{"formula": "Zn2SnSiP4", "sg": "I-4", "case": "Sn on Zn's site, site 2a at 0 0 0, in the growth that favours it most", "xc": "r2SCAN with HSE06 band edges", "ΔHf (EF = E_VBM + Eg/2) [eV]": 1.05}
{"formula": "Ba3 Ge6 N4 O9", "sg": "P3, trigonal", "xc": "DFT-r2SCAN", "remark": "signs depend on the cell's orientation", "51 component of the linear electro-optic tensor r [pm/V]": 0.67, "41 component of the linear electro-optic tensor r [pm/V]": 0.37, "33 component of the linear electro-optic tensor r [pm/V]": 0.31, "22 component of the linear electro-optic tensor r [pm/V]": 0.29, "13 component of the linear electro-optic tensor r [pm/V]": 0.12, "11 component of the linear electro-optic tensor r [pm/V]": -0.06}
{"formula": "HfZrCS", "sg": "P-3m1", "xc": "DFT-r2SCAN", "magnetization M [μ_B/atom]": 0.0}
{"formula": "Ag1 Sc1 Te2", "sg": "P-3m1, trigonal", "xc": "r2SCAN shifted to the HSE06 gap + spin-orbit coupling", "calculated absorption onset energy minus bandgap [eV]": 0.91, "direct absorption edge (α = 10 μm⁻¹) [eV]": 1.68, "direct absorption coefficient at 589 nm [per μm]": 31, "ideal solar conversion efficiency of a 0.5 micron thick PV cell without phonon-assisted absorption [%]": 7.7}
{"formula": "As1 Ba1 Bi1", "sg": "P21/m, monoclinic", "xc": "r2SCAN+rVV10", "Ba 5d partial density of states at the Fermi level per eV per Ba atom": 0.23, "Bi 6s partial density of states at the Fermi level per eV per Bi atom": 0.028, "Bi 6p partial density of states at the Fermi level per eV per Bi atom": 0.46, "As 4s partial density of states at the Fermi level per eV per As atom": 0.032, "As 4p partial density of states at the Fermi level per eV per As atom": 0.33}
{"formula": "indium niobate", "sg": "C2/m, monoclinic", "xc": "DFT-r2SCAN", "Pugh's ductility index (B/G)": 3.57, "longitudinal wave velocity [km/s]": 6.57, "sound velocity vT (shear mode) [km/s]": 2.97, "Debye sound velocity vD [km/s]": 3.34, "ΘD [K]": 410, "minimum lattice thermal conductivity κ_min [W/mK]": 1.2}
{"formula": "C1 Os1 Ta1", "sg": "P4/nmm, tetragonal", "xc": "DFT-r2SCAN", "rigidity modulus [GPa]": 207, "modulus of elasticity in tension [GPa]": 518}
{"formula": "Al1 Ga2 Sc2", "sg": "P4/mbm, tetragonal", "xc": "DFT-r2SCAN", "bulk modulus B [GPa]": 90}
{"formula": "O6 Pu1 Rb2 Sr1", "sg": "Fm-3m, cubic", "xc": "DFT-r2SCAN", "highest NQR transition frequency for O [MHz]": 0.944}
{"formula": "Co1 Fe2 Pd5", "sg": "Pbam, orthorhombic", "xc": "DFT-r2SCAN", "heat of formation [eV per atom]": -0.1}
{"formula": "Ca1 Mg3 O4", "sg": "Cmmm, orthorhombic", "xc": "DFT-r2SCAN", "Pugh's ductility index (B/G)": 1.38, "longitudinal wave velocity [km/s]": 9.14, "sound velocity vT (shear mode) [km/s]": 5.55, "Debye sound velocity vD [km/s]": 6.14, "ΘD [K]": 835, "minimum lattice thermal conductivity κ_min [W/mK]": 2.4}
{"formula": "Ca1 Mg1 Pt1", "sg": "Pnma, orthorhombic", "xc": "DFT-r2SCAN", "wavenumber shift per unit pressure of the highest-lying mode [cm-1/GPa]": 6.2, "γi of the highest-frequency mode": 1.57, "minimum mode Grüneisen parameter γ_min (ω ≥ 50 cm-1)": 1.0, "volumetric elastic modulus [GPa]": 68}